DFT results

Within PET-OMAD-S+D3(BJ) (machine-learned potential), Ga2Al4Sb3As3 (space group Pmm2) is found to have a cell volume V of 300.1 Å³ and a number of formula units Z of 1. Within PET-MAD-S 1.6 (machine-learned potential), Na4H3F (space group Pm-3m) is found to have a cell volume V (8 atoms) of 104.0 Å³ and a volume per atom of 12.99 Å³.